PET-OMAD-S+D3(BJ) (machine-learned potential) run on In2GaAlN4 (R3m) finished: average κ_L at room temperature = 62.32 W/m-K, κ_lat ⊥ c at room temperature = 73.17 W/m-K, average lattice thermal conductivity of the isotopically pure crystal at room temperature = 63.88 W/m-K
PET-OMat-S (machine-learned potential) run on ordered Sc0.5Al0.5N (P3m1), at 7.5 GPa finished: average κ_L at room temperature = 66.64 W/m-K, κ_lat ⊥ c at room temperature = 69.75 W/m-K, κ_ph ∥ c at room temperature = 60.40 W/m-K, average lattice thermal conductivity of the isotopically pure crystal at room temperature = 66.67 W/m-K
r2SCAN meta-GGA run on Si (P21/m) (remark: doubtful: two programs disagree under PBEsol) finished: average κ_L at room temperature = 59.43 W/m-K, average lattice thermal conductivity of the isotopically pure crystal at room temperature = 61.76 W/m-K; vs experiment: Si (Fd-3m): thermal conductivity 1.45 W/(cm K), or 145 W/(m K) (n-type)